[r²SCAN] amorphous Si2N2O, Hf on Si's site, mean over sites, Fermi level at the valence band's top, against hcp Hf and Si (remark: the same calculation in HSE06 failed its lab check in oxides; a learned potential made the glass): formation energy of the +1 charge state = -0.68 eV, formation energy of the 0 charge state = -0.77 eV, formation energy of the -1 charge state = 2.37 eV
[RPA+ on r2SCAN's orbitals] bixbyite scandium oxide, neutral Vac_O defect, neutral charge state (remark: this method missed its lab check): E_f relative to half a free O2 molecule = 7.03 eV
[r²SCAN] amorphous MgAl2O4, C on O's site, mean over sites, Fermi level at the valence band's top, against graphite and O2 molecules (remark: the same calculation in HSE06 failed its lab check; a learned potential made the glass): formation energy of the +2 charge state = 5.30 eV, formation energy of the +1 charge state = 6.93 eV, formation energy of the 0 charge state = 9.02 eV, formation energy of the -1 charge state = 11.28 eV, formation energy of the -2 charge state = 14.49 eV